La3LuO6 (space group Pm), N substituting for O (site 1 of 6), 1 in 18 by r2SCAN+D4 => calculated gap between filled and empty levels 1.233 eV
In$_4$GaN$_5$ (space group No. 82) by DFT (r2SCAN) => calculated gap between filled and empty levels 0.191 eV
Ba$_3$CaSe$_4$ (space group No. 65), arsenic-on-selenium substitution (As$_{\mathrm{Se}}$) (next to 5 Ba and 1 Ca), sublattice concentration 1/16 by DSH => calculated gap between filled and empty levels 1.538 eV, net spin moment of the cell 1 μB, largest spin moment on one atom 0.635 μB
CaNi$_4$O$_8$ (space group No. 166) by BEEF-vdW (remark: doubtful: the moment doesn't fit the electron count, so bands are partly filled on this k-mesh) => calculated gap between filled and empty levels 0.000 eV